## Mo6Pt7 [R-3m]
PBEsol results
volume of the unit cell (hexagonal axes): 605.8 Å³
number of atoms in the cell: 39
volume per atom: 15.53 Å³

## Ta$_{3}$V$_{5}$O$_{20}$ [P1, No. 1]
r2SCAN+U results
conventional cell volume: 441.6 Å³
number of atoms in the cell: 28

## Lu$_{2}$FeIr$_{3}$ [P6$_{3}$/mmc, No. 194]
r2SCAN results
cell volume V: 203.2 Å³
number of formula units Z: 2

## PdAl [P2$_{1}$3, No. 198]
HISS+SOC results
cell volume (8 atoms): 114.3 Å³

## PtB [P-3m1, No. 164]
PET-OMAD-S (machine-learned potential) results
cell volume V (4 atoms): 46.04 Å³
volume per atom: 11.51 Å³

## PbZr2CGe2 [I-4m2]
PBEsol results
cell volume: 262.4 Å³
number of atoms in the cell: 12
volume per atom: 21.87 Å³

## ZrAuAg$_{4}$ [P6/mmm, No. 191]
SevenNet-l3i5 (machine-learned potential) results
unit cell volume: 114.6 Å³
number of atoms in the cell: 6
volume per atom: 19.09 Å³

## SrTe$_{2}$O$_{6}$ [R3, No. 146]
rVV10 results
volume of the unit cell (hexagonal axes): 422.0 Å³
number of formula units Z: 3
volume per atom: 15.63 Å³

## NbMn$_{2}$Ga [Fm-3m, No. 225]
r2SCAN+rVV10 results
unit-cell volume (16 atoms): 236.4 Å³

## OsNCl4 [Cmc21]
r2SCAN results
unit-cell volume: 650.9 Å³
number of atoms in the cell: 24

## CsLuF$_{4}$ [R-3m, No. 166]
PBEsol results
remark: doubtful
unit cell volume (hexagonal axes): 307.0 Å³
number of formula units Z: 3

## YSc3O6 [Ia-3]
SCAN results
volume of the unit cell: 1005 Å³
number of formula units Z: 8

## Pd4SO3 [I-42m]
r2SCAN results
unit-cell volume: 222.9 Å³
number of atoms in the cell: 16

## LaAuF$_{6}$ [Fm-3m, No. 225]
HSE06 results
volume of the conventional unit cell (Z = 4): 689.2 Å³
volume per atom: 21.54 Å³

## WO2 [Fm-3m]
PBEsol results
unit-cell volume: 116.5 Å³
number of atoms in the cell: 12
volume per atom: 9.708 Å³

## MnBAsO [Pmc2$_{1}$, No. 26]
CHGNet 0.3.0 (machine-learned potential) results
remark: doubtful: it relaxed to a cell whose proportions differ from the given one's by over 8%
cell volume (8 atoms): 115.3 Å³

## La5Ru2 [C2/c]
r2SCAN results
unit cell volume (28 atoms): 843.9 Å³

## LaI$_{3}$ [P6$_{3}$/m, No. 176]
PBE results
volume of the conventional unit cell: 330.5 Å³
number of formula units Z: 2

## Cu$_{2}$As$_{3}$P [P-1, No. 2]
r2SCAN results
conventional cell volume: 223.2 Å³
number of formula units Z: 2
volume per atom: 18.60 Å³

## C$_{15}$H$_{17}$NO$_{2}$S [P2$_{1}$, No. 4]
r2SCAN+rVV10 results
volume of the conventional unit cell: 655.2 Å³
number of formula units Z: 2

## Ag$_{2}$HgGeS$_{2}$Te$_{2}$ [C2, No. 5]
optB88-vdW results
conventional cell volume: 452.1 Å³
number of atoms in the cell: 16

## LiSiNO [R3m, No. 160]
PET-OMat-S (machine-learned potential) results
conventional cell volume (hexagonal axes, 12 atoms): 116.4 Å³
volume per atom: 9.702 Å³

## bixbyite In$_{2}$O$_{3}$ [Ia-3, No. 206]
rVV10 results
cell volume: 1100 Å³
number of formula units Z: 16

## 1T-PtTe$_{2}$
r2SCAN+D4 results
unit cell volume: 75.45 Å³
number of atoms in the cell: 3

## YCu [Pm-3m]
PBE results
unit cell volume (Z = 1): 41.93 Å³

## CaZnHf$_{2}$O$_{4}$F$_{4}$ [Cm, No. 8]
PBE results
unit cell volume: 288.6 Å³
number of atoms in the cell: 24

## γ'-Bi$_{2}$MoO$_{6}$
HSE06 results
unit cell volume: 2228 Å³
number of formula units Z: 16
volume per atom: 15.47 Å³

## AlGe$_{2}$Se [R-3m, No. 166]
r2SCAN+rVV10 results
unit-cell volume (hexagonal axes): 571.9 Å³
number of formula units Z: 6

## TlGaGeTe$_{3}$ [Cmcm, No. 63]
r2SCAN+rVV10 results
volume of the conventional unit cell: 720.7 Å³
number of atoms in the cell: 24
volume per atom: 30.03 Å³

## TiRu$_{2}$P$_{3}$ [C2/m, No. 12]
r2SCAN+rVV10 results
volume of the conventional unit cell (24 atoms): 348.5 Å³

## NaBiS$_{2}$ [Cmme, No. 67]
r2SCAN+rVV10 results
unit cell volume: 1491 Å³
number of atoms in the cell: 64

## Zr$_{2}$As [P-62m, No. 189]
PET-MAD-S 1.6 (machine-learned potential) results
volume of the conventional unit cell (9 atoms): 180.0 Å³